Computed values

## HfZr7O4 [Cm]
DFT-r2SCAN results
cell volume V (24 atoms): 379.3 Å³
volume per atom: 15.80 Å³

## C14H14Br2N2OZn [P-1]
rVV10 results
cell volume V (Z = 2): 760.5 Å³
volume per atom: 11.18 Å³

## Ti8FeCo3In4 [P1]
DFT-PBEsol results
cell volume V (Z = 1): 260.6 Å³

## Pd8SnPb3Ge4 [Cm]
PET-OMAD-S (machine-learned potential) results
cell volume V (32 atoms): 576.0 Å³
volume per atom: 18.00 Å³

## Al4Sb2O9 [R-3]
DFT-r2SCAN results
cell volume V (hexagonal axes): 1138 Å³
number of formula units Z: 6

## CoHf6N4 [Cmcm]
DFT-r2SCAN results
cell volume V: 587.0 Å³
number of atoms in the cell: 44
volume per atom: 13.34 Å³

## SrCuSF [P4/nmm]
DFT-r2SCAN results
cell volume V (Z = 2): 134.1 Å³
volume per atom: 16.76 Å³

## ZnInGaSe3Te [P1]
PBEsol+U results
cell volume V (Z = 1): 186.5 Å³

## SrCrF4 [I4/mcm]
r2SCAN+U results
cell volume V (Z = 4): 351.8 Å³

## NiAs-type SnCu [P63/mmc]
PET-OMAD-S (machine-learned potential) results
cell volume V: 72.99 Å³
number of formula units Z: 2

## BaZnSn [C2/m]
HISS results
cell volume V (Z = 4): 348.4 Å³

## LaAuSn2 [P21/m]
DFT-r2SCAN results
cell volume V (8 atoms): 213.3 Å³